First-principles data

With HSE06, we obtain for VW3Zr2 (space group P4/mmm, no. 123) a conventional cell volume of 103.4 Å³ and a number of atoms in the cell of 6.
With PET-MAD-S 1.6+D3(BJ) (machine-learned potential), we obtain for HfS6Sn2 (space group C2/m, no. 12) a unit cell volume (18 atoms) of 410.5 Å³ and a volume per atom of 22.81 Å³.
Calculations on FeHfMnRh (space group P4_222, no. 93) with GGA-PBEsol yield a volume of the unit cell of 225.7 Å³, a number of atoms in the cell of 16 and a volume per atom of 14.11 Å³.
Calculations on vacancy-ordered double perovskite rubidium hexachlorotellurate(IV) with r²SCAN yield a unit cell volume (36 atoms) of 1087 Å³ and a volume per atom of 30.20 Å³.